formula	symmetry	case	functional	remark	result
TaNbO5	Cc	electrons	HSE06 + spin-orbit coupling	-	max. power factor/τ (T = 300 K) 6.6 ×10¹⁰ W/(m K² s); max. power factor/τ (T = 600 K) 16 ×10¹⁰ W/(m K² s); max. power factor/τ (T = 900 K) 22 ×10¹⁰ W/(m K² s)
Cd5TeS4	R3m	holes	r2SCAN + spin-orbit coupling	The undoped crystal's own electrons and holes change the coefficient by 10 μV/K or more up to 10¹⁹ per cm³ at 300 K, up to 10¹⁹ at 600 K and up to 10²⁰ at 900 K, and the second set's often at heavier doping and lower temperature too. Those values, of which some even have their sign reversed, hang on the gap, and on giving electrons and holes the same relaxation time. r2SCAN can close a real gap. HSE06 gives these bands a gap of 0.31 eV	peak thermoelectric power factor per relaxation time at 600 K for a thermopower magnitude of 100 μV/K or more 3.1 ×10¹⁰ W/(m K² s)
Sr2CdUO6	P21/c	electron carriers	r2SCAN + spin-orbit coupling	The undoped crystal's own electrons and holes change the coefficient by 10 μV/K or more up to 10¹⁸ per cm³ at 900 K, and the second set's often at heavier doping and lower temperature too. Those values hang on the gap, and on giving electrons and holes the same relaxation time. r2SCAN usually makes a gap too narrow. HSE06 gives these bands a gap of 3.47 eV; The electrons are so heavy that they may hop rather than move in bands, which the calculation assumes	max. power factor/τ (T = 300 K) 0.35 ×10¹⁰ W/(m K² s); max. power factor/τ (T = 600 K) 0.18 ×10¹⁰ W/(m K² s); max. power factor/τ (T = 900 K) 0.12 ×10¹⁰ W/(m K² s)
Cd2TeS	R3m	holes	HSE06 + spin-orbit coupling	-	max. power factor/τ (T = 300 K) 4.9 ×10¹⁰ W/(m K² s); max. power factor/τ (T = 600 K) 11 ×10¹⁰ W/(m K² s); max. power factor/τ (T = 900 K) 17 ×10¹⁰ W/(m K² s)